The (010) surface of Rh4Ga5 in C2/m was studied in PET-MAD (on structures that it relaxed, not DFT), where its activation energy for CO2* dissociation (ML potential energies and geometries) equals 0.62 eV. Within r2SCAN, URhC2 in P4/nmm is found to have a volume per atom of 12.6 Å³ per atom. SrMnTeO6 in P312 (element: Li) was studied in derived from the filling of voids (a learned potential's choice of filling), where its interstitial lithium storage capacity equals 72 mAh/g. Within HSE06@PBE, layered α-lithium aluminium oxide (-4.5% [0001] uniaxial strain) is found to have a calculated E_gap of 8.38 eV.